Ge1 Mo1 O4 (Cmmm) by DFT-r2SCAN -> unit-cell volume 245.3 Å³, number of formula units Z 4
Hg1 Sn1 Te4 Tl2 (I-42m) by MACE-MPA-0 (machine-learned potential) -> conventional cell volume (16 atoms) 561.0 Å³
SnZn4O5 (R3m) by SevenNet-0 (machine-learned potential) -> cell volume V (hexagonal axes, 30 atoms) 405.8 Å³
Sc4C5 (Pbam) by DFT-r2SCAN -> cell volume V (Z = 2) 231.1 Å³